First-principles data

According to r²SCAN, monoclinic Ce2TaS6 [P2_1/c] has a shortest Ta–S bond length of 2.43 Å and a shortest Ce–S bond length of 2.76 Å. At the r²SCAN level, cubic CuFeCr4Se4S4 [F-43m] shows a shortest Cu–S bond length of 2.36 Å, a shortest Fe–Se bond length of 2.36 Å and a shortest Cr–S bond length of 2.39 Å. At the r²SCAN level, orthorhombic LaAu10Al2 [Fmmm] shows a shortest Au–Al bond length of 2.67 Å, a distance between nearest gold atoms of 2.77 Å and a shortest La–Au bond length of 3.12 Å. According to r²SCAN, Ba2LaNpO6 [P21/c] has a shortest Np–O bond length of 2.14 Å, a shortest La–O bond length of 2.40 Å and a shortest Ba–O bond length of 2.67 Å. At the r²SCAN level, monoclinic Cu2InSn2 [C2/c] shows a distance between nearest copper atoms of 2.49 Å, a shortest Cu–Sn bond length of 2.58 Å and a shortest Cu–In bond length of 2.63 Å. According to r²SCAN+U, BiCuF5 [C2/c] has a shortest Cu–F bond length of 1.88 Å and a shortest Bi–F bond length of 2.23 Å. At the r²SCAN+U level, Ba2Cu(AsO4)2 [P-1] shows a shortest As–O bond length of 1.68 Å, a shortest Cu–O bond length of 1.94 Å and a shortest Ba–O bond length of 2.73 Å. According to r²SCAN, hexagonal Mg14HfZn [P-6m2] has a shortest Mg–Zn bond length of 3.04 Å, a distance between nearest magnesium atoms of 3.06 Å and a shortest Mg–Hf bond length of 3.11 Å. According to r²SCAN, Hf3VGa2N2 [P3m1] has a shortest V–N bond length of 2.08 Å, a shortest Hf–N bond length of 2.22 Å, a shortest V–Ga bond length of 2.72 Å and a shortest Hf–Ga bond length of 2.86 Å. According to r²SCAN, tetragonal WFe2Pt [I-4m2] has a shortest Fe–Pt bond length of 2.63 Å and a shortest W–Fe bond length of 2.63 Å. At the r²SCAN level, Ag3PoF7 [Cm] shows a shortest Po–F bond length of 2.13 Å and a shortest Ag–F bond length of 2.28 Å. According to r²SCAN+rVV10, trigonal As2Te [P-3m1] has a distance between nearest arsenic atoms of 2.58 Å and a shortest As–Te bond length of 2.79 Å. At the r²SCAN level, Ca4AuSnN2 [Amm2] shows a shortest Ca–N bond length of 2.38 Å and a shortest Au–Sn bond length of 2.73 Å. According to r²SCAN, tetragonal Sc3Ga2 [P4/mbm] has a distance between nearest gallium atoms of 2.54 Å and a shortest Sc–Ga bond length of 2.84 Å. At the r²SCAN level, monoclinic Sc2IrGe3 [Cm] shows a shortest Ir–Ge bond length of 2.40 Å, a shortest Sc–Ir bond length of 2.75 Å and a shortest Sc–Ge bond length of 2.82 Å. According to r²SCAN+rVV10, triclinic C12H10BiCl3N2 [P-1] has a shortest H–C bond length of 1.08 Å, a shortest N–C bond length of 1.34 Å, a distance between nearest carbon atoms of 1.35 Å, a shortest N–Bi bond length of 2.53 Å, a shortest Bi–Cl bond length of 2.56 Å and a shortest H–Cl bond length of 2.56 Å. At the r²SCAN level, monoclinic CsAc(SO4)2 [P2_1/m] shows a shortest S–O bond length of 1.47 Å, a shortest Ac–O bond length of 2.51 Å and a shortest Cs–O bond length of 2.99 Å. At the r²SCAN+rVV10 level, monoclinic K2TiI2Br4 [C2/m] shows a shortest Ti–Br bond length of 2.50 Å, a shortest Ti–I bond length of 2.78 Å and a shortest K–Br bond length of 3.40 Å. According to r²SCAN+U, ScInCrF6 [C2] has a shortest Sc–F bond length of 1.98 Å, a shortest Cr–F bond length of 1.99 Å and a shortest In–F bond length of 2.53 Å. At the r²SCAN level, Pd5AuP [P4/mmm] shows a shortest Pd–P bond length of 2.40 Å and a shortest Pd–Au bond length of 2.78 Å. According to r²SCAN, Co2NiSi2 [Pmma] has a shortest Co–Si bond length of 2.27 Å and a distance between nearest nickel atoms of 2.40 Å. According to r²SCAN, monoclinic Sr2TiO4 [P2_1/c] has a shortest Ti–O bond length of 1.78 Å and a shortest Sr–O bond length of 2.40 Å. At the r²SCAN level, NiRu2B2 [P4/mbm] shows a distance between nearest boron atoms of 1.85 Å, a shortest Ni–B bond length of 2.13 Å and a shortest Ru–B bond length of 2.28 Å. According to r²SCAN, monoclinic Na3Ce2PaS6 [C2/m] has a shortest Pa–S bond length of 2.78 Å, a shortest Ce–S bond length of 2.88 Å and a shortest Na–S bond length of 2.92 Å. According to r²SCAN+U, orthorhombic FrVOF3 [Pbam] has a shortest V–O bond length of 1.60 Å, a shortest V–F bond length of 1.88 Å and a shortest Fr–F bond length of 3.14 Å. At the r²SCAN level, Ca2Cu3ZnSn4 [P-4m2] shows a shortest Cu–Sn bond length of 2.53 Å, a shortest Zn–Sn bond length of 2.67 Å and a shortest Ca–Sn bond length of 3.32 Å. According to r²SCAN+rVV10, NaCa2YBr8 [P2/m] has a shortest Y–Br bond length of 2.78 Å, a shortest Ca–Br bond length of 2.82 Å and a shortest Na–Br bond length of 2.87 Å. At the r²SCAN level, cubic TiMnCoGe [F-43m] shows a shortest Mn–Ge bond length of 2.50 Å, a shortest Ti–Co bond length of 2.50 Å and a shortest Ti–Mn bond length of 2.50 Å. At the r²SCAN level, rhombohedral Ce5Fe2B6 [R-3m] shows a distance between nearest boron atoms of 1.77 Å, a shortest Fe–B bond length of 2.14 Å, a shortest Ce–B bond length of 2.72 Å and a shortest Ce–Fe bond length of 2.94 Å. At the r²SCAN+rVV10 level, triclinic C6H8N2O2S [P-1] shows a shortest C–H bond length of 1.09 Å, a shortest C–O bond length of 1.21 Å, a shortest C–N bond length of 1.36 Å and a shortest C–S bond length of 1.79 Å. According to r²SCAN+rVV10, cubic Fr2NaAmI6 [Fm-3m] has a shortest Am–I bond length of 3.06 Å, a shortest Na–I bond length of 3.06 Å and a shortest Fr–I bond length of 4.33 Å. According to r²SCAN, orthorhombic YAg3Ga [Pmmn] has a shortest Ag–Ga bond length of 2.48 Å and a shortest Y–Ag bond length of 3.04 Å.